DFT results

Compound	Symmetry	Case	Functional	Remark	Result
Cs2AuH	Cmcm	-	r2SCAN+rVV10	-	E above hull 27 meV/atom; E_coh 2.21 eV per atom; volumetric mass density 5.35 g/cm³; spin-orbit-corrected formation energy per atom -0.263 eV per atom
Li3NbO4	P2/c	interstitial H, in the growth that favours it most	r2SCAN with HSE06 band edges	further charges may be stable	E_form (E_F at midgap) 0.55 eV
La2MnPd4As3	P-4m2	-	r2SCAN	-	number of electrons in occupied 5d states per La atom 2.1; centre of gravity of the occupied La 5d states with respect to the Fermi energy -2.64 eV; number of electrons in occupied 4f states per La atom 0.2; centre of gravity of the occupied La 4f states with respect to the Fermi energy -2.06 eV; number of electrons in occupied 3d states per Mn atom 5.4; centre of gravity of the occupied Mn 3d states with respect to the Fermi energy -3.56 eV
MgMoN2 (10-12) (P63/mmc) with a calcium (110) (Fm-3m) overlayer	-	-	r2SCAN+rVV10	this method failed a lab check: work of separation	ideal work of separation 1.86 J m-2
wurtzite HgS	P63mc	-	r2SCAN+rVV10	-	total solar absorptance of an opaque surface 75 %; daylight transmittance of a 10 nm film 65 %; energy width ΔE of the hyperbolic window 0.00 eV; average interband contribution to Im(ε) in the 800–2500 nm range 3.0
Hf3GaC	Cmcm	-	r2SCAN	-	electric field gradient V_zz at Ga 7.73 ×10²¹ V/m²; η of the EFG at Ga 0.58; absolute value of the nuclear quadrupole coupling constant of gallium 32.0 MHz; position of the highest-frequency peak in the gallium NQR spectrum 16.9 MHz; electric field gradient V_zz at C -0.16 ×10²¹ V/m²; η of the EFG at C 0.40
Ca6AuGa	P21/m	gap: HSE06, wavelength: 248, period: 100, width: 30, height: 150	Meep, on r2SCAN	-	wire-grid polarizer extinction ratio at 248 nm 13.8 dB; 248 nm transmittance as a wire-grid polarizer 44 %
MnUSe4	P2/m	-	r2SCAN+rVV10	-	DOS(E_F) 0.29 per eV per atom
Y2VO4(AsO4)	I-4m2	600 K	r2SCAN	-	lattice thermal conductivity κ_L in the a direction 4.2 W/(m·K); lattice contribution to the b-axis thermal conductivity 4.2 W/(m·K); lattice thermal conductivity along the c axis 5.9 W/(m·K)
Au2InSnSb2	R3m	-	PBEsol	without LO-TO splitting	ω_max(Γ) 125 1/cm
witherite (BaCO3)	Pnma	(101) surface	r2SCAN+rVV10	-	VBM depth below vacuum 5.25 eV
Ca2Cu4Sn3Ge	P-4m2	-	r2SCAN	-	CIE 1976 lightness 75; a* coordinate in CIELAB color space 16; CIELAB yellow-blue coordinate b* 8; CIELAB chroma C* 18
As3S7 glass	-	-	r2SCAN+rVV10	a learned potential made the glass	constant-volume specific heat (harmonic approximation, 100 K) 0.304 J/(g K); constant-volume specific heat (harmonic approximation, 150 K) 0.389 J/(g K); constant-volume specific heat (harmonic approximation, 200 K) 0.443 J/(g K); constant-volume specific heat (harmonic approximation, 250 K) 0.475 J/(g K); constant-volume specific heat (harmonic approximation, 300 K) 0.496 J/(g K); constant-volume specific heat (harmonic approximation, 400 K) 0.520 J/(g K)
Sr2Mg5Ga3	Cmc21	-	r2SCAN	-	plasma frequency ω_p 2.83 eV; RMS Fermi velocity 4.39 ×10⁵ m/s; electrical resistivity times electron MFP 28.5 ×10⁻¹⁶ Ω m²; plasma frequency along the direction where it is lowest 1.48 eV; largest intraband plasma frequency 3.85 eV; resistivity–mean free path product along the best axis 15.6 ×10⁻¹⁶ Ω m²
Cs2NaAuF6	I4/mmm	-	r2SCAN	-	Pugh's ductility index (B/G) 1.83; longitudinal sound velocity v_L 3.14 km/s; transverse sound velocity 1.77 km/s; average elastic wave velocity v_m 1.96 km/s; Θ_D 222 K; minimum lattice contribution to the thermal conductivity 0.54 W/(m·K)
La2GaAl3	Pmm2	-	r2SCAN	-	E_form -0.60 eV per atom
Zr4CoPd	P4/mcc	-	r2SCAN	-	ε_2 at 3 eV excluding the intraband (Drude) term 16; ε_2 at 5 eV excluding the intraband (Drude) term 9.1
VCuSb	I4/mmm	-	r2SCAN	-	volume per atom 16.8 Å³ per atom
Nb3Mn3Si2B	P-62m	double counting: fixed, bands: pbesol, kelvin: 600	PBEsol+DMFT at 600 K with a fixed double counting	-	magnetic-ion contribution to the states at the poorer edge of the DMFT gap (0 if there is no gap or a wide band sets it) 0.00 %
ilmenite-type lithium metaarsenate	-	electrons as charge carriers	HSE06+SOC	-	thermopower at 900 K for a doping level of 1e+18 cm⁻³ -560 uV/K; thermopower at 900 K for a doping level of 1e+19 cm⁻³ -363 uV/K; thermopower at 900 K for a doping level of 1e+20 cm⁻³ -178 uV/K
NaDyS2	R-3m	electrons as charge carriers	r2SCAN+SOC	-	thermopower at 300 K for a doping level of 1e+18 cm⁻³ -534 uV/K; thermopower at 300 K for a doping level of 1e+19 cm⁻³ -337 uV/K; thermopower at 300 K for a doping level of 1e+20 cm⁻³ -155 uV/K; thermopower at 300 K for a doping level of 1e+21 cm⁻³ -43 uV/K
C8H4O8Pb2	P-1	-	r2SCAN+rVV10	-	energy separation between the two highest valence bands 0.01 eV
BaCaO2	Pnma	-	HSE06	-	calculated bandgap 4.27 eV
Al4N2PAs	Pm	-	r2SCAN	-	lowest q = 0 optical phonon frequency ν_opt (minus sign if imaginary) 95.98 1/cm